formula; space group; theory; result
Ti-Mo-Cu compound Ti5MoCu2; I4/mmm; PBEsol; "unit-cell volume 238.1 Å³; number of formula units Z 2"
Cd5SSe4; R3m; PBEsol; "unit-cell volume (hexagonal axes, 30 atoms) 825.7 Å³; volume per atom 27.52 Å³"
GeSi5; P3m1; GFN1-xTB (tight binding); "unit-cell volume (6 atoms) 133.9 Å³; volume per atom 22.32 Å³"
Y2MgCo; Pmn21; PBE; unit-cell volume (8 atoms) 195.0 Å³
Ag2CdSiSe2S2; C2; r2SCAN; "unit-cell volume 381.8 Å³; number of formula units Z 2; volume per atom 23.86 Å³"
LiAg3F4; Pmn21; r2SCAN; unit-cell volume (16 atoms) 239.0 Å³
SrO2 (strontium dioxide); Immm; optB88-vdW; "unit-cell volume 93.54 Å³; number of formula units Z 2"
Al4P3N; P-43m; PBE; unit-cell volume (Z = 1) 142.1 Å³
potassium lanthanum zirconium oxide (KLaZr2O6); Amm2; PBEsol; unit-cell volume (20 atoms) 278.6 Å³
BaCa2Sn4; Immm; BEEF-vdW; "unit-cell volume 477.6 Å³; number of atoms in the cell 14"
Zr5GaCd2; I4/mcm; r2SCAN; "unit-cell volume 685.7 Å³; number of formula units Z 4"
cesium strontium manganese bromide (Cs2SrMnBr6); P-3m1; r2SCAN+rVV10; "unit-cell volume 363.5 Å³; number of formula units Z 1; volume per atom 36.35 Å³"
NaAsSe2; Pbca; rVV10; "unit-cell volume 1695 Å³; number of atoms in the cell 64"
francium lutetium indium iodide (Fr2LuInI6); Fm-3m; PBEsol; "unit-cell volume (Z = 4) 1887 Å³; volume per atom 47.19 Å³"
lead tin zirconium oxide (PbSnZr2O6); P4/mmm; PBEsol; "unit-cell volume (Z = 1) 141.6 Å³; volume per atom 14.16 Å³"
ScTaO4 (scandium orthotantalate); I4_1md; PET-OMat-S (machine-learned potential); unit-cell volume (24 atoms) 291.8 Å³
CaZnTeSe; R3m; r2SCAN+rVV10; "unit-cell volume (hexagonal axes) 380.8 Å³; number of atoms in the cell 12"
Sm3Pt7Sb4; C2/m; r2SCAN; "unit-cell volume 576.5 Å³; number of formula units Z 2; volume per atom 20.59 Å³"
strontium titanium vanadium oxide (Sr3TiV2O9); C2; r2SCAN+U; unit-cell volume (30 atoms) 349.8 Å³
Ti-Cu compound TiCu8; I4/mmm; r2SCAN+D3(BJ)-ATM; "unit-cell volume 214.2 Å³; number of atoms in the cell 18; volume per atom 11.90 Å³"
niobium platinum nitride (Nb2PtN); Cmcm; r2SCAN; unit-cell volume (Z = 4) 218.1 Å³
Dy2O2Se; P-3m1; SevenNet-l3i5 (machine-learned potential); unit-cell volume (5 atoms) 87.53 Å³
Cd2ZnSe2Te; Imm2; PBEsol; unit-cell volume (12 atoms) 336.0 Å³
barium oxide (BaO3); Aea2; r2SCAN; "unit-cell volume 268.2 Å³; number of formula units Z 4"